Crystal	Space group	Method	TDDFT reflectance at 58.4 nm [%]	TDDFT reflectance at 30.4 nm [%]	TDDFT absorption depth at 58.4 nm [nm]	TDDFT absorption depth at 30.4 nm [nm]
α-aluminium oxide	R-3c, rhombohedral	r2SCAN	32.9	1.06	4.5	23.1